compound; space group; case; theory; remark; result
Mg3Rh2PtIn3; P-62m; -; r2SCAN; -; "hyperbolic bandwidth 0.00 eV; absorptive part ε2 of the interband dielectric function averaged from 800 to 2500 nm 39"
Fe2CoZn; P4/mmm; -; r2SCAN + SOC; -; "magnetic anisotropy constant K 1.92 MJ/m³; magnetocrystalline anisotropy (MCA) 0.19 meV per magnetic atom; anisotropy field 2.8 T; dimensionless magnetic hardness (κ) 0.91; theoretical maximum energy product 582 kJ/m³; spin magnetization μ₀M 1.71 T"
monoclinic Sc3Y2S6; C2/m; -; r2SCAN; -; "imaginary dielectric function ε2 (interband only) at 0.5 eV 2.3; imaginary dielectric function ε2 (interband only) at 0.75 eV 19; imaginary dielectric function ε2 (interband only) at 1 eV 9.7; imaginary dielectric function ε2 (interband only) at 1.25 eV 4.2; imaginary dielectric function ε2 (interband only) at 1.5 eV 2.3; imaginary dielectric function ε2 (interband only) at 2 eV 1.6"
M'-type lutetium tantalate; -; (010) surface plane, terminated by 2 O, with Lu beneath, from the bulk band edges; HSE06; -; E_vac − E_CBM 3.07 eV
orthorhombic Be2Ir; Cmcm; -; r2SCAN; -; absorptive part ε2 of the interband dielectric function averaged from 800 to 2500 nm 8.4
monoclinic ThPbK2Te4; P2/m; -; r2SCAN+rVV10; -; "hole effective mass at 7 degrees from the direction perpendicular to the bc plane 0.65 m_0; hole effective mass along [010] 1.5 m_0; hole effective mass at 7° from the c axis 2.7 m_0"
P-4m2 AlInP2(001) [zincblende (100)] on I-42d ZnSnP2(100), fit 3; -; -; r2SCAN+rVV10 with dielectric-dependent hybrid r2SCAN band edges; not checked against measurements; "valence band offset Ev(AlInP2) − Ev(ZnSnP2) -0.41 eV; conduction band offset Ec(AlInP2) − Ec(ZnSnP2) 0.18 eV"
tetragonal Ga6RuSr; P4/mmm; -; r2SCAN; -; "Sr-site Vzz 4.08 ×10²¹ V/m²; electric field gradient asymmetry η at the strontium nucleus 0.00; magnitude of e²qQ/h at the Sr site 30.1 MHz; highest NQR transition frequency for Sr 5.02 MHz; Ru-site Vzz 1.14 ×10²¹ V/m²; electric field gradient asymmetry η at the ruthenium nucleus 0.00"
monoclinic BeTlBr3; C2/m; -; r2SCAN + SOC; -; "valence-band spin splitting Δv 0.00 meV; valence-band spin-splitting constant 0.00 eV Å; spin splitting ΔCB 0.00 meV; spin-splitting coefficient α for conduction electrons 0.00 eV Å"
monoclinic In2Sr2O5; C2/m; substitutional N impurity at the O site, Wyckoff position 4i (0.35, 0, 0.08), at the chemical potential limit that most favours the defect; r2SCAN with HSE06 band edges; -; "defect formation energy of the 0 charge state for EF at the valence band edge 2.63 eV; defect formation energy of the -1 charge state for EF at the valence band edge 4.30 eV"
Mg3HgS4; Pmn21; Co on Mg's site, site 2a at 0 0.17 0; HSE06; -; "ε(0/+) − Ev 0.20 eV; Ec − ε(0/+) 3.02 eV"
tetragonal ordered Hg0.5Cd0.5Se; P-4m2; -; r2SCAN+rVV10; -; "me* in the ab plane 0.029 m_0; effective mass of electrons along the crystallographic c axis 0.030 m_0"
trigonal Rh12Y2P7; P-3; -; r2SCAN; -; DOS at EF 0.63 per eV per atom
Ba4La3F17; P1; F vacancy, site 1a at 0.52 -0.0 0.83, in the growth that favours it most; r2SCAN with HSE06 band edges; further charges may be stable; "defect formation energy of the +1 charge state for EF at the valence band edge -6.85 eV; defect formation energy of the -1 charge state for EF at the valence band edge 8.30 eV"
orthorhombic RhNb5Ti2; Pbam; -; r2SCAN; -; "Ti–Rh nearest-neighbor distance 2.69 Å; nearest-neighbour spacing d(Nb–Nb) 2.77 Å"
tetragonal Fe2La2O3S2; I4/mmm; -; HSE06; -; calculated Eg 3.05 eV
monoclinic ordered Ga0.5Al0.5N; Cm; (001) biaxial strain, ε = -0.8%; HSE06@PBE; -; calculated min. direct gap 4.348 eV
AgCuZnSiTe4; I-4; -; an optimally tuned hybrid (PBE-based); -; "tuned short-range Fock exchange fraction α 31.0 %; spatial spread of the Wannier orbital on which the hybrid functional is tuned 3.19 Å²"
monoclinic TiCeF7; P21; -; r2SCAN+U shifted to the HSE06 gap; -; "calculated absorption onset relative to the band gap 0.00 eV; lowest photon energy with direct absorption coefficient α_dir ≥ 10 μm⁻¹ 2.67 eV; 589 nm absorption coefficient due to k-conserving transitions 0.00 per μm; maximum theoretical PV efficiency for a 0.5-micrometer-thick absorber (direct absorption only) 5.7 %"
Zr5Rh4Cu; P4/mmm; -; r2SCAN; metallic, and in good metals electrons carry most of the heat; "B/G 4.62; speed of sound (longitudinal) 4.90 km s⁻¹; vt 2.01 km s⁻¹; mean sound velocity vm 2.27 km s⁻¹; Debye temperature θD 260 K; minimum lattice thermal conductivity 0.73 W/mK"
rhombohedral ScLaO2; R-3m; -; MS-B86bl; -; formation energy -2.79 eV atom⁻¹
ZnScInTe3; P21/m; -; r2SCAN+rVV10; -; "Zn-site Vzz -2.04 ×10²¹ V/m²; electric field gradient asymmetry η at the zinc nucleus 0.37; magnitude of e²qQ/h at the Zn site 6.02 MHz; highest NQR transition frequency for Zn 1.76 MHz; Sc-site Vzz 0.91 ×10²¹ V/m²; electric field gradient asymmetry η at the scandium nucleus 0.57"
Zr2RuPdSb2; I-42d; -; r2SCAN; -; "largest longitudinal piezoelectric stress constant 0.45 C/m2; largest longitudinal piezoelectric modulus d 3.4 pC/N; maximum shear piezoelectric charge constant 7.3 pC/N; magnitude of the hydrostatic piezoelectric strain constant 0.0 pC/N; maximum longitudinal piezoelectric voltage coefficient 15.7 mV m/N; maximum thickness-mode electromechanical coupling coefficient k_t² 0.4 %"
tetragonal HgMg4CaSi; P4/mmm; (101) surface plane; r2SCAN; perhaps lowered by a distortion; surface energy σ 0.56 J m-2
CaZnSi2; Cmcm; -; r2SCAN; -; "bare Drude plasma energy 4.71 eV; minimum unscreened ħω_p over polarizations 1.90 eV; lowest volume plasmon energy Ep 14.54 eV; solar-weighted absorptance of an optically thick sample 42 %; fraction of daylight transmitted by a 10-nm-thick film 28 %; hyperbolic bandwidth 0.64 eV"
triclinic Mn2FeV3P6O24; P1; -; r2SCAN+U; -; "band gap pressure coefficient -5.8 meV/GPa; calculated band gap volume deformation potential 0.84 eV; calculated volume deformation potential of the minimum direct band gap 0.87 eV; d ln M/d ln V 0.16; hydrostatic bulk modulus 144 GPa"
cubic MgK6Br8; Fm-3m; -; r2SCAN+rVV10 shifted to the HSE06 gap; -; "lowest photon energy with direct absorption coefficient α_dir ≥ 10 μm⁻¹ 6.34 eV; 589 nm absorption coefficient due to k-conserving transitions 0.00 per μm; maximum theoretical PV efficiency for a 0.5-micrometer-thick absorber (direct absorption only) 0.0 %"
Y5Pb3; P63/mcm; -; r2SCAN; -; Y–Pb nearest-neighbor distance 3.10 Å
tetragonal PtNi2Ta2; P4/mbm; -; r2SCAN; -; "λ_dip (reflectance) 650 nm; dip reflectivity R_dip 46 %"
monoclinic SrAg2K2Cl6; C2/m; -; r2SCAN+rVV10 shifted to the HSE06 gap; -; "static refractive index n(0) 1.68; optical permittivity ε_opt 2.82; index of refraction at 589 nm 1.70; long-wavelength birefringence 0.058; birefringence value (Δn) at λ = 589 nm 0.062; Abbe number 38"
monoclinic MnPb2BaCl8; P2/m; -; r2SCAN+U+rVV10; -; "distance to the convex hull 92 meV per atom; theoretical density 4.11 g/cm3; formation energy E_f calculated with spin–orbit coupling (SOC) -1.697 eV atom⁻¹"
Ga2Al2N3As; P3m1; at 20 GPa; r2SCAN; -; cell volume per atom 11.8 Å³/atom